At the DFT-r2SCAN level, Ca2O (P42/mnm) shows a volume of the unit cell of 124.4 Å³ and a number of formula units Z of 2.
At the DFT-r2SCAN level, LaGa3 (Pmmn) shows a volume of the unit cell (Z = 2) of 173.0 Å³.